Computed values

Q: What does HSE06 with spin-orbit coupling where it matters, at 300 K give for Al1 In7 Sb8 (#216)?
A: The valence-band DOS effective mass m_d* from HSE06 is 0.53 m₀.

Q: What does HSE06 give for Mg1 P2 Zn2 (#164)?
A: The valence-band DOS effective mass m_d* from HSE06 is 1.15 m₀, the HSE06 electron DOS mass is 0.81 m₀, the hole Fermi surface complexity factor (HSE06) is 1.7, the m_h* in the lightest direction (HSE06) is 0.81 m₀, the maximum effective mass of holes over all directions with the HSE06 hybrid functional is 0.82 m₀ and the smallest HSE06-calculated vertical energy distance from the hole band to the next band near the VB edge is 0.00 eV.

Q: What does HSE06 with spin-orbit coupling where it matters, at 300 K give for As1 Nb1 O10 W1 Zr1 (#3) (carriers: holes)?
A: The valence-band DOS effective mass m_d* from HSE06 is 4.74 m₀.

Q: What does HSE06 with spin-orbit coupling where it matters, at 300 K give for Ac2Sn2O7 (Fd-3m) (carriers: holes)?
A: The valence-band DOS effective mass m_d* from HSE06 is 1.11 m₀.